Computed values

Q: What does r²SCAN, from the Fermi surface give for RhCuBe2 in P4/mmm, no. 123?
A: The mean plasma frequency is 6.69 eV.

Task: estimate the r²SCAN, from the Fermi surface result for tetragonal molybdenum monoboride.
Answer: mean plasma frequency 5.56 eV